Computed values

We ran PBEsol on stannite-type Cu2FeGeSe4 and found that its unit cell volume (16 atoms) is 335.7 Å³.
We ran r²SCAN+rVV10 on triclinic potassium sodium bismuth sulfide (KNaBiS2) (P-1, no. 2) and found that its unit-cell volume is 286.0 Å³ and its number of formula units Z is 2.
When monoclinic cobalt nickel silicide (CoNi3Si8) (C2/m, no. 12) is calculated with PBEsol, the conventional cell volume (Z = 2) is 307.0 Å³ and the volume per atom is 12.79 Å³.
When CuAu-ordered Ga2PAs (P-4m2) is calculated with r²SCAN, the volume of the unit cell (4 atoms) is 86.75 Å³.
We ran HSE06 on Sc4BiSb3Se4 (I4mm) and found that its unit cell volume is 582.3 Å³, its number of formula units Z is 2 and its volume per atom is 24.26 Å³.
When NiAlGe (F-43m) is calculated with HSE06, the volume of the conventional unit cell (12 atoms) is 174.4 Å³.
We ran MACE-MPA-0 (machine-learned potential) on Mn2Fe3 (C2/m) and found that its volume of the conventional unit cell (10 atoms) is 110.3 Å³.
When trigonal lanthanum bismuth selenide (La3Bi2Se) (P-3m1, no. 164) is calculated with r²SCAN+rVV10, the unit cell volume is 200.9 Å³, the number of formula units Z is 1 and the volume per atom is 33.48 Å³.
We ran r²SCAN+U+rVV10 on trigonal manganese chloride (Mn7Cl12) (P-3m1, no. 164) and found that its unit cell volume is 430.3 Å³ and its number of atoms in the cell is 19.
We ran r²SCAN+D3(BJ) on cubic AgBr (silver(I) bromide) (F-43m, no. 216) and found that its conventional cell volume is 238.3 Å³, its number of formula units Z is 4 and its volume per atom is 29.79 Å³.
We ran HSE06 on Ra2Sr2SiGe (P-4m2) and found that its cell volume V (6 atoms) is 255.1 Å³.
When triclinic YBrClI (P-1, no. 2) is calculated with MACE-MPA-0+D3(BJ) (machine-learned potential), the unit cell volume is 489.2 Å³, the number of atoms in the cell is 16 and the volume per atom is 30.57 Å³.
When orthorhombic IrRuPtNiSi4 (Ima2, no. 46) is calculated with PET-OMat-S (machine-learned potential), the unit cell volume (Z = 4) is 428.6 Å³.
We ran Stillinger-Weber (force field) on orthorhombic Cd3HgSSeTe2 (Amm2, no. 38) and found that its cell volume V is 478.2 Å³ and its number of formula units Z is 2.
We ran LDA on orthorhombic LaY2RhPd2In3 (Amm2, no. 38) and found that its unit cell volume is 379.4 Å³ and its number of atoms in the cell is 18.
We ran HSE06 on tetragonal Cd4AgAl3 intermetallic (P4/mmm, no. 123) and found that its unit cell volume (Z = 1) is 157.5 Å³.
We ran r²SCAN+rVV10 on trigonal zirconium tungsten selenide (ZrWSe4) (P3, no. 143) and found that its conventional cell volume (Z = 8) is 1155 Å³.
When orthorhombic ordered Ga0.2Al0.8P (Imm2, no. 44) is calculated with PET-OMAD-S (machine-learned potential), the unit cell volume is 408.0 Å³, the number of atoms in the cell is 20 and the volume per atom is 20.40 Å³.
We ran PET-MAD-S 1.6 (machine-learned potential) on YPtZnAl2 (I4mm) and found that its unit cell volume is 183.9 Å³ and its number of formula units Z is 2.
When post-perovskite iron sesquioxide is calculated with r²SCAN+U, the volume of the unit cell is 191.2 Å³ and the number of atoms in the cell is 20.
When monoclinic InGa3N2As2 (Cm, no. 8) is calculated with PBEsol, the unit cell volume is 283.4 Å³ and the number of formula units Z is 2.
We ran PBEsol on orthorhombic ordered GaP0.75As0.25 (Pmm2, no. 25) and found that its unit cell volume (8 atoms) is 165.7 Å³.
When SrMg2Bi2 (P-3m1) is calculated with PET-MAD-S 1.6 (machine-learned potential), the unit-cell volume (5 atoms) is 162.1 Å³ and the volume per atom is 32.41 Å³.
When orthorhombic ZrVW intermetallic (Imma, no. 74) is calculated with r²SCAN, the unit cell volume is 209.4 Å³ and the number of formula units Z is 4.